Calculations on barium oxide (BaO) (P6_3mc, #186) with r²SCAN yield a calculated smallest direct gap of 2.900 eV. Measurements on BaO (NaCl type, Fm-3m) find a smallest direct gap of 3.98 eV (single crystal, 2 K, direct gap at X point). Calculations on Sr2MnO4 (I4/mmm) (at 300 K) with r2SCAN+U yield a lattice thermal conductivity within one 100 nm grain (a) of 7.9 W/(m K), a lattice thermal conductivity within one 100 nm grain (b) of 7.9 W/(m K) and a lattice thermal conductivity within one 100 nm grain (c) of 4.3 W/(m K). With GGA-PBEsol, we obtain for Sc3IrRh2Ga3 (P-62m, #189) a calculated band gap of 0.00 eV. Calculations on CaAu2Al2 (P4/nmm, #129) with r²SCAN yield a resistivity times mean free path along worst axis of 38.0 ×10⁻¹⁶ Ω m². Calculations on AgAlI4 (I-4, #82) with r2SCAN+rVV10 yield a formation energy of -0.61 eV/atom. With r²SCAN, we obtain for a random alloy of Ba2Sn0.222Zr0.778O4 (I4/mmm, #139) a mixing energy of -2.4 meV/atom, an interaction parameter of -0.097 eV per shared site, a density of 6.15 g/cm³ and a volume above Vegard's law of -0.1 %. With MACE-MPA-0 (machine-learned potential), we obtain for the neutral copper interstitial in Ga6As5Sb (Pm, #6) (48-atom cell, from the pure elements) a formation energy of 1.22 eV. With r2SCAN+rVV10, we obtain for K2InGa3I6 (C2/m, #12) a formation energy of -0.76 eV/atom. Calculations on a dilute In solute in Heusler Co2FeGe (Fm-3m) with r²SCAN (remark: it replaces Ge; with a chemical potential of -0.39 eV for the replaced atom) yield a heat of solution from its element of 0.48 eV. With HSE, we obtain for K2Sn2O3 (I213) a calculated least direct gap of 1.89 eV, a calculated band gap with spin-orbit coupling of 1.76 eV and a calculated least direct gap with spin-orbit coupling of 1.76 eV. Calculations on lanthanum on the zinc site in La2Zn2O5 (Pnma, #62) (site 4c at 0.04 0.25 0.95, in the growth that favours it most) with r2SCAN with HSE06 band edges yield a formation energy with Fermi level in mid gap of 1.89 eV. Calculations on C2H8NO3P (P2_12_12_1, #19) with r2SCAN+rVV10 yield a mean electron effective mass of 1.10 m_e. With r2SCAN+rVV10, we obtain for the (110) face of anti-Th3P4-type La4Sb3 (Sb termination above La) a work function of 3.56 eV. With r2SCAN+rVV10, we obtain for Sr2MgBi2 (Cmc2_1, #36) a calculated band gap of 0.99 eV. Calculations on Pd2IrO6 (Pnnm, #58) with r²SCAN yield an electrons per atom (filled shells, Pd 4d) of 7.9, a band centre from the Fermi level (filled shells, Pd 4d) of -4.45 eV, an electrons per atom (filled shells, Ir 5d) of 6.5, a band centre from the Fermi level (filled shells, Ir 5d) of -4.27 eV, an electrons per atom (filled shells, O 2p) of 4.8 and a band centre from the Fermi level (filled shells, O 2p) of -4.65 eV. Calculations on Zr2MnRu5B2 (P4/mbm, #127) with r²SCAN yield a quadrupole coupling size (Mn) of 2.94 MHz, a highest NQR line (Mn) of 0.882 MHz, a field gradient Vzz (B) of 0.13 ×10²¹ V/m², a field gradient's asymmetry (B) of 0.19, a quadrupole coupling size (B) of 0.123 MHz and a highest NQR line (B) of 0.062 MHz. With r²SCAN, we obtain for cobalt phosphoselenide (CoPSe) (Pbca, #61) a mean Bader charge (Co) of 0.36 e, a mean Bader charge (P) of 0.00 e and a mean Bader charge (Se) of -0.36 e. With rVV10, we obtain for Zr2S3Te (Pmn2_1, #31) a bulk modulus of 31 GPa. With r2SCAN+rVV10 with HSE06 band edges, we obtain for a vacancy on the strontium sublattice in SrCaTeSe (R3m, #160) an emission width at 300 K (electron capture at charge -1) of 0.33 eV. Calculations on Cs2ReI6 (Fm-3m, #225) with r2SCAN+rVV10 yield a nearest neighbours (Re–I) of 2.74 Å and a nearest neighbours (Cs–I) of 4.03 Å. With r²SCAN, we obtain for YCu5Al7 (Imm2, #44) (remark: metallic, and in good metals electrons carry most of the heat) a bulk over shear modulus of 1.45, a longitudinal sound speed of 6.64 km/s, a transverse sound speed of 3.98 km/s, a mean sound speed of 4.41 km/s, a Debye temperature of 537 K and a minimum lattice thermal conductivity of 1.4 W/(m K). Calculations on Zr3Co3Zn2Hg (Ama2, #40) (Pm order with 67% unlike pairs) with HSE (remark: doubtful: it includes the strain energy of another functional's geometry) yield an energy relative to the Amm2 order with 33% unlike pairs of -20.02 meV/atom. Calculations on Mg4TaRh5 (P4/mmm, #123) with r²SCAN yield an interband ε2 (0.5 eV) of 97, an interband ε2 (0.75 eV) of 53, an interband ε2 (1 eV) of 31, an interband ε2 (1.25 eV) of 28, an interband ε2 (1.5 eV) of 21 and an interband ε2 (2 eV) of 15. Calculations on aluminum telluride (Al2Te3) (Imm2, #44) (on the lattice of Ga2Te3) with r²SCAN yield a bulk modulus of 28 GPa.